Simulation summary

DFT-r2SCAN run on Ca2Cu2HfS5 in C2/m, at 300 K finished: 100 × F_cubic/F_harmonic at classical thermal displacements = 22, percent of heat-carrying phonon scattering due to four-phonon processes = 12, percent of lattice heat conduction due to interband phonon tunneling = 14
SCAN+rVV10 run on ordered VS0.5Se1.5 in Pmn2_1, on the lattice of Sn2SSe3 finished: near-Fermi-level density of states (DOS, window half-width ≈ 0.4 eV) = 0.559 states/eV per atom, near-EF spin polarization = 47.46 %, largest atomic spin magnetic moment = 1.698 μ_B
DD-RSH-CAM run on BaTiO3 in Amm2, interstitial H (remark: further charges may be stable; By its imaginary polar vibration the perfect crystal would distort at 0 K, and these numbers are for the undistorted form) finished: (1+/0) defect level above the top of the valence band = 3.45 eV
DFT-HSE06 run on Ce3Th2O9 in Cm finished: maximum absolute local magnetic moment on Ce (atomic-sphere integration) = 0.81 μ_B
r2SCAN with HSE06 band edges run on BaMg3(CO3)4 in R32, interstitial H finished: (1+/1-) defect level above the top of the valence band = 3.59 eV, (1+/1-) defect level below the bottom of the conduction band = 3.22 eV
r2SCAN with HSE06 band edges run on monoclinic rubidium tantalate, substitutional N impurity at the O site, site 4i at 0.12 0 0.45, in the growth that favours it most (remark: further charges may be stable) finished: formation energy at the VBM for charge state +3 = -2.97 eV, formation energy at the VBM for charge state +2 = -1.29 eV, formation energy at the VBM for charge state +1 = 0.55 eV, formation energy at the VBM for charge state 0 = 2.38 eV, formation energy at the VBM for charge state -1 = 4.30 eV
DFT-HSE06 run on thallium manganese trichloride in Pnma, (001) surface plane, 14.4 Å film finished: mean nearest-neighbour distance = 2.627 Å, slab thickness between the outermost nuclei = 13.41 Å, separation of the closest pair of atoms = 2.430 Å
DFT-r2SCAN run on antifluorite magnesium methanide finished: lowest ω_opt(Γ) (< 0 if imaginary) = 381.2 cm^-1, one-third of the trace of the high-frequency dielectric tensor = 7.758, n∞ (orientational average) = 2.785, refractive index difference ne − no = 0.000